{"formula": "Hg2 S1 Se2 Zn1", "sg": "Cmc2_1, #36", "xc": "r²SCANh", "theoretical band gap [eV]": 0.73}